First-principles data

- YScPdCu in Amm2: DFT (r2SCAN) formation energy relative to the convex hull 46 meV atom⁻¹, cohesive energy 4.58 eV/atom, density of states at the Fermi level 0.62 per eV per atom, bare Sommerfeld coefficient 5.88 mJ/(mol K²), theoretical density 6.27 g/cm3